{"formula": "tetragonal RbMnAs", "sg": "P4/nmm, No. 129", "xc": "hybrid DFT (HSE06)", "electronic permittivity": 6.66, "refractive index": 2.58, "birefringence": 0.425, "reflectance below the gap": 0.195, "electronic polarisability [Å³ per formula unit]": 12.2}
{"formula": "orthorhombic LiLa4NiO8", "sg": "Cmmm, No. 65", "xc": "r2SCAN+U and HSE06", "electronic permittivity": 4.70, "ionic permittivity": 30.5, "refractive index": 2.17, "birefringence": 0.079, "reflectance below the gap": 0.136, "electronic polarisability [Å³ per formula unit]": 24.0}
{"formula": "orthorhombic MgSiAs2", "sg": "Pna2_1, No. 33", "xc": "r2SCANh", "electronic permittivity": 8.15, "lowest optical vibration at Γ [cm⁻¹]": 67, "highest vibration at Γ, with the longitudinal shift [cm⁻¹]": 434}
{"formula": "hexagonal CsNdS2", "sg": "P6_3/mmc, No. 194", "xc": "r2SCAN and r2SCAN+rVV10", "electronic permittivity": 4.68, "ionic permittivity": 7.43, "refractive index": 2.16, "birefringence": 0.163, "reflectance below the gap": 0.135, "electronic polarisability [Å³ per formula unit]": 16.2}
{"formula": "hexagonal AuF3", "sg": "P6_122, No. 178", "xc": "r2SCAN and r2SCAN+rVV10", "remark": "has imaginary modes", "electronic permittivity": 3.45, "refractive index": 1.86, "birefringence": 0.306, "reflectance below the gap": 0.090, "electronic polarisability [Å³ per formula unit]": 6.36, "highest polar longitudinal frequency [cm-1]": 643}
{"formula": "orthorhombic RbHo2Cu3S5", "sg": "Cmcm, No. 63", "xc": "DFT (r2SCAN)", "electronic permittivity": 7.00, "ionic permittivity": 10.2, "refractive index": 2.65, "birefringence": 0.132, "reflectance below the gap": 0.204, "electronic polarisability [Å³ per formula unit]": 35.5}
{"formula": "trigonal La3PtGa5O14", "sg": "P321, No. 150", "xc": "hybrid DFT (HSE06)", "electronic permittivity": 3.85, "refractive index": 1.96, "birefringence": 0.047, "reflectance below the gap": 0.106, "electronic polarisability [Å³ per formula unit]": 35.4}
{"formula": "orthorhombic SrCaMgBi2", "sg": "Cmc2_1, No. 36", "xc": "hybrid DFT (HSE06)", "electronic permittivity": 10.6, "refractive index": 3.26, "birefringence": 0.043, "reflectance below the gap": 0.281, "electronic polarisability [Å³ per formula unit]": 29.6}
{"formula": "orthorhombic CdInBr3", "sg": "Pnma, No. 62", "xc": "r2SCAN and r2SCAN+rVV10", "electronic permittivity": 4.98, "ionic permittivity": 18.6, "refractive index": 2.23, "birefringence": 0.022, "reflectance below the gap": 0.145, "electronic polarisability [Å³ per formula unit]": 20.0}
{"formula": "orthorhombic Na3TlO2", "sg": "Pnma, No. 62", "xc": "hybrid DFT (HSE06)", "electronic permittivity": 4.26, "refractive index": 2.07, "birefringence": 0.055, "reflectance below the gap": 0.121, "electronic polarisability [Å³ per formula unit]": 12.7}
{"formula": "Ba3VO5", "sg": "I4/mcm", "xc": "hybrid DFT (HSE06)", "electronic permittivity": 3.81, "refractive index": 1.95, "birefringence": 0.006, "reflectance below the gap": 0.104, "electronic polarisability [Å³ per formula unit]": 18.1}
{"formula": "monoclinic Cr2P2O7", "sg": "C2/c, No. 15", "xc": "PBEsol+U", "electronic permittivity": 3.22, "lowest optical vibration [cm⁻¹]": 89, "highest vibration at Γ, with the longitudinal shift [cm⁻¹]": 1264, "polar coupling factor 1/ε∞ − 1/ε0": 0.158}